Computed values

## V-Cr-Ru compound V2CrRu3 (Cmmm, no. 65)
r²SCAN results
reflectance (450 nm): 62 %
reflectance (550 nm): 62 %
reflectance (633 nm): 61 %
reflectance (650 nm): 60 %